DFT results

[MACE-MPA-0+D3(BJ) (machine-learned potential)] Ba2BiNbO6 (space group C2/m, no. 12), ε_[001] = +0.8%, uniaxial: elastic strain energy = 0.477 meV per atom, uniaxial stress (tension positive) = 1.191 GPa
[PET-MAD-S 1.6+D3(BJ) (machine-learned potential)] CaIrO3-type magnesium metagermanate, biaxially strained by +2% in the (010) plane: elastic strain energy = 10.28 meV per atom, half-trace of the in-plane stress tensor (compression negative) = 8.850 GPa